Computed values

Task: estimate the r2SCAN, from the optical spectrum result for cubic Cu9Al16 (space group Fm-3m).
Answer: intraband plasma frequency 6.63 eV

Task: estimate the SCAN result for trigonal ordered Ge0.25Si0.75 (space group P3m1) (uniaxial strain ∥ [0001]: -0.5%).
Answer: theoretical VBM–CBM gap 0.6 eV

Q: What does r2SCAN+U+rVV10 give for monoclinic Na5Mn4AlO10 (space group C2/m)?
A: The mean atomic volume is 11 Å3/atom.

Q: What does HSE give for Fr2NbOF5 (space group I4mm)?
A: The theoretical minimum direct energy gap is 6.22 eV.

Task: estimate the r²SCAN result for Mn3FeS4 (space group I-42m).
Answer: ΔE_f -1.0 eV per atom

Q: What does r2SCAN with independent particles and HSE06's gap, at 589 nm give for monoclinic Na2SnI4 (space group C2/m) (gap: HSE06, wavelength: 589, thickness: 500)?
A: The n at 589 nm (for ħω < direct E_g) is 2.51 and the double refraction at 589 nm (if that is longer than the direct-gap wavelength) is 0.688.

Task: estimate the DD-r2SCANH with spin-orbit coupling result for ScTeBr (space group Pmmn).
Answer: excess of the smallest direct bandgap over the fundamental bandgap at the DD-r2SCANH level 0.11 eV

Task: estimate the r²SCAN result for Ta2GaC MAX phase.
Answer: mass density 13.00 g/cc, formation energy with respect to competing phases -16 meV atom⁻¹, cohesive energy 7.17 eV per atom and DOS at E_F 0.38 per eV per atom
As measured, Ta2GaC (P63/mmc) has a density of 13.05 g/cm³ (theoretical density from lattice parameters).

Task: estimate the r2SCAN+rVV10 result for hexagonal KBaTa2S6 (space group P-6m2).
Answer: theoretical VBM–CBM gap 0.0 eV

Task: estimate the GGA-PBEsol result for γ-vanadium dihydride ((001) biaxial strain, ε = -1.5%).
Answer: bulk resistivity at room temperature 12 μΩ-cm

Task: estimate the r2SCAN+U result for tetragonal MnFeO2 (space group I41/a).
Answer: maximum atomic magnetic moment μ_max 4.18 μB, magnetization 0.00 T and lowest energy among non-FM spin configurations, referenced to FM -53 meV per magnetic atom

Task: estimate the r²SCAN result for tetragonal LiCuO2 (space group P41212).
Answer: high-frequency dielectric constant 11.24

Q: What does r²SCAN give for tetragonal AcIr2Ge2 (space group I4/mmm)?
A: The theoretical VBM–CBM gap is 0.0 eV.

Q: What does r2SCAN, of the electrons alone give for hexagonal antiperovskite Ba3SbN?
A: The optical birefringence is 0.077 and the refractive index is 3.002.

Task: estimate the GGA-PBEsol result for cubic ZrPtGe (space group F-43m) (+2% equibiaxial strain in (111), other strain components zero).
Answer: nearest-neighbor distance averaged over all atoms 2.663 angstrom, distance from germanium to the closest atom in its first coordination shell 2.658 angstrom and maximum first-shell Ge–neighbour separation r_max 2.699 angstrom

Q: What does HSE give for cubic Ca2OsH6 (space group Fm-3m)?
A: The theoretical VBM–CBM gap is 4.0 eV.

Task: estimate the r2SCAN+U+rVV10 result for monoclinic nickel(III) hydroxide (Ni(OH)3) (space group C2).
Answer: mass density 3.56 g/cc and formation energy with respect to competing phases 46 meV atom⁻¹

Task: estimate the GGA-PBE result for cubic LiRh2Ga (space group Fm-3m).
Answer: mass density 8.91 g/cc, formation energy with respect to competing phases -88 meV atom⁻¹, cohesive energy 4.43 eV per atom and DOS at E_F 0.70 per eV per atom

Q: What does PET-OMat-S (machine-learned potential) give for trigonal lithium zirconium nitride (Li2ZrN2) (space group P-3m1) (uniaxial strain ∥ [11-20]: +1%)?
A: The orientation-averaged phonon thermal conductivity at 300 K is 9.351 W m⁻¹ K⁻¹, the lattice thermal conductivity perpendicular to the c axis at 300 K is 11.32 W m⁻¹ K⁻¹, the c-axis component of the lattice thermal conductivity tensor at 300 K is 5.417 W m⁻¹ K⁻¹ and the direction-averaged lattice contribution to the thermal conductivity at 300 K with every element isotopically pure is 9.554 W m⁻¹ K⁻¹.

Task: estimate the PBE+D3(BJ) result for a 2D form of monoclinic Bi3SbS3Te3 (space group Pm) (1-layer).
Answer: energy of cleavage 0.4 J m-2

Q: What does GGA-PBEsol give for cubic HfRh3 (space group Pm-3m) (-3.6% equibiaxial strain in (001), other strain components zero)?
A: The phonon resistivity ρ_ph perpendicular to c at T = 300 K is 7.936 μΩ-cm, the phonon-induced electrical resistivity in the c direction at 300 K is 8.576 μΩ-cm, the λ_ep is 0.304 and the electron mean free path at 300 K is 10.15 nm.

Q: What does r2SCAN+rVV10 give for the orthorhombic AcPd(1 1 1) surface (space group Cmcm)?
A: The electron work function is 3.0 eV.

Task: estimate the GGA-PBEsol result for tetragonal ScInAl2N4 (space group P4mm) (remark: doubtful).
Answer: m_e* 0.27 mₑ

Task: estimate the PBE+D3(BJ) result for a 2D form of 3R-molybdenum disulfide (space group R3m) (4-layer stack).
Answer: energy of cleavage 0.6 J m-2